Calculated properties

crystal & symmetry & functional & cohesive energy [eV/atom] & density [g/cm³] \\
\hline
La$_{2}$CaC & P$\bar{3}$m1, no. 164 & DFT-r2SCAN & 4.53 & 4.30 \\